DFT results

compound	symmetry	theory	calculated E_g^dir [eV]
AlSI	P21/m	HSE06+D3(BJ)	2.252